Simulation summary

1. intermetallic Pd₂SnBi (Pbcm, No. 57): r²SCAN real permittivity ε′ at 633 nm -17, imaginary relative permittivity (2nk) at 633 nm 13
2. intermetallic Mg₄In₃ (P6₃/m, No. 176): r²SCAN real permittivity ε′ at 633 nm -37, imaginary relative permittivity (2nk) at 633 nm 15
3. intermetallic SrCaMgZn (P4mm, No. 99): r²SCAN real permittivity ε′ at 633 nm -5.6, imaginary relative permittivity (2nk) at 633 nm 9.8
4. Zn3Ga (I4/mmm): r²SCAN real permittivity ε′ at 633 nm -29, imaginary relative permittivity (2nk) at 633 nm 11
5. copper tin arsenide CuSnAs₂ (I4̄2d, No. 122): r²SCAN real permittivity ε′ at 633 nm 3.0, imaginary relative permittivity (2nk) at 633 nm 6.9
6. intermetallic MgPd₆Pt₂ (P4₂/mnm, No. 136): r²SCAN real permittivity ε′ at 633 nm -15, imaginary relative permittivity (2nk) at 633 nm 19
7. intermetallic CuIn₃ (Pnma, No. 62): r²SCAN real permittivity ε′ at 633 nm -39, imaginary relative permittivity (2nk) at 633 nm 20
8. Au₂SiTe₄ (I4̄2m, No. 121): r2SCAN+rVV10 real permittivity ε′ at 633 nm 3.3, imaginary relative permittivity (2nk) at 633 nm 4.8
9. intermetallic Pt₂Au₃Zn₄ (C2/m, No. 12): r²SCAN real permittivity ε′ at 633 nm -11, imaginary relative permittivity (2nk) at 633 nm 12
10. Y₃Se₂S₂ (C2/m, No. 12): r2SCAN+rVV10 real permittivity ε′ at 633 nm 3.0, imaginary relative permittivity (2nk) at 633 nm 0.77
11. intermetallic Zr₂VMn₃ (R3̄m, No. 166): r²SCAN real permittivity ε′ at 633 nm 4.4, imaginary relative permittivity (2nk) at 633 nm 23
12. LiRu2B2 (P4/mbm): r²SCAN real permittivity ε′ at 633 nm 7.8, imaginary relative permittivity (2nk) at 633 nm 23
13. CuMn₂GeS₄ (I4̄2m, No. 121): r²SCAN real permittivity ε′ at 633 nm 4.6, imaginary relative permittivity (2nk) at 633 nm 6.2
14. Cu3Si (Cmmm): r²SCAN real permittivity ε′ at 633 nm -13, imaginary relative permittivity (2nk) at 633 nm 20
15. Y₂PSe (R3̄m, No. 166): r²SCAN real permittivity ε′ at 633 nm 1.9, imaginary relative permittivity (2nk) at 633 nm 1.7
16. intermetallic PdPt₂Ag₆ (C2/m, No. 12): r²SCAN real permittivity ε′ at 633 nm -3.9, imaginary relative permittivity (2nk) at 633 nm 17